crystal; symmetry; case; method; remark; result
anti-ReO3 copper(I) nitride; -; copper-site zinc (Zn_Cu), in equilibrium with the phases into which the crystal would decompose; r2SCAN with HSE06 band edges; -; "E_form at the VBM (q = +1) -0.10 eV; E_form at the VBM (q = 0) 0.75 eV; E_form at the VBM (q = -1) 1.99 eV"
α-SnS; Pnma; -; rev-vdW-DF2; -; "work function difference ΔΦ between the two faces of a free-standing layer 0.00 eV; surface isolated-layer electron affinity 3.315 eV"
orthorhombic EuLuAgTe₃; Cmcm; -; r2SCAN+rVV10; -; "abs(m_spin) on Eu (SOC) 6.90 μ_B; total spin mag. moment incl. SO coupling 6.98 μB per formula unit"
hexagonal Zr₅PtSb₃; P6₃/mcm; -; r²SCAN; -; "unscreened intraband plasma energy 2.78 eV; minimum unscreened plasma energy over polarizations 2.11 eV; ħω of the lowest plasmon 16.84 eV; plasmonic FOM (−Re ε/Im ε) at 633 nm 0.02; fraction of incident sunlight absorbed by an opaque specimen 45 %; luminous transmittance of a 10 nm thick film 28 %"
Y2Be2SiO7; P-421m; (111) surface; r²SCAN; may be polar; surface energy 1.6 J/m2
Cr2W2O9; P21/c; -; r²SCAN; -; cell volume per atom 11 Å³/atom
Th3P4-type U₃Sb₄; -; -; r2SCAN+rVV10; -; "abs(m_spin) on U (SOC) 2.20 μ_B; total spin mag. moment incl. SO coupling 2.23 μB per formula unit"
cubic BeZrIrAl; P-43m; -; r²SCAN; -; cell volume per atom 15 Å³/atom